First-principles data

FeB-type HfSi | r²SCAN+SOC (remark: The undoped crystal's own electrons and holes change the coefficient by 10 μV/K or more up to 10²¹ per cm³ at 300 K, up to 10²¹ at 600 K and up to 10²¹ at 900 K, and the second set's often at heavier doping and lower temperature too. Those values, of which some even have their sign reversed, hang on the overlap, and on giving electrons and holes the same relaxation time. HSE06 gives these bands no gap) | undoped conductivity over relaxation time (300 K): 120 ×10¹⁸ per Ω m s | undoped conductivity over relaxation time (600 K): 120 ×10¹⁸ per Ω m s | undoped conductivity over relaxation time (900 K): 130 ×10¹⁸ per Ω m s
LaCuGeF [P4/nmm] | r²SCAN | interband ε2 (0.5 eV): 9.1 | interband ε2 (0.75 eV): 9.3 | interband ε2 (1 eV): 4.4 | interband ε2 (1.25 eV): 2.0 | interband ε2 (1.5 eV): 1.7 | interband ε2 (2 eV): 9.0
Ag3SbS4 [I-42m] | r²SCAN | mean electronic permittivity: 8.63
Rb2AcPaTe4 [P2/m] | r²SCAN+rVV10 | volume: 40.6 Å³ per atom
Mg4B6O12S [I-43m] | r²SCAN | highest phonon frequency: 1169 cm-1 | highest longitudinal phonon frequency at gamma: 1157 cm-1 | mean phonon frequency: 594 cm-1 | Debye temperature of the mean phonon frequency: 1139 K | widest phonon gap: 0 cm-1 | zero point energy: 110.5 meV/atom
ZrTiNi2Ge4 [P4mm], As_Ge (site 1 of 3), 1 in every 16 substituted | r²SCAN | density of states within about 0.4 eV of the Fermi level: 0.657 states/eV per atom
LiYAuAl [F-43m] | HSE06 | calculated smallest direct gap: 1.396 eV | hole mass (harmonic mean over directions): 0.281 m_e
Sc8PdCu2 (110) [C2/m], 4.5 Å thin film | PBEsol | surface energy: 1.40 J/m²
TiNi4Cu [F-43m] | optB86b-vdW | density of states within about 0.4 eV of the Fermi level: 0.742 states/eV per atom
YGaAl [Pnma] | r²SCAN | field gradient Vzz (Y): -0.99 ×10²¹ V/m² | field gradient's asymmetry (Y): 0.17 | field gradient Vzz (Ga): 5.48 ×10²¹ V/m² | field gradient's asymmetry (Ga): 0.16 | quadrupole coupling size (Ga): 22.7 MHz | highest NQR line (Ga): 11.4 MHz
RuBi4I2 [I4/m] | r²SCAN+rVV10 | mean phonon frequency (Ru): 189 cm-1 | mean phonon frequency (Bi): 82 cm-1 | mean phonon frequency (I): 61 cm-1
MgGa9Al2 [P4/mmm] | r²SCAN | absorption of a small sphere in water (400 to 700 nm): 2.0 μm²/μm³ | absorption of a small sphere in water (700 to 1350 nm): 0.53 μm²/μm³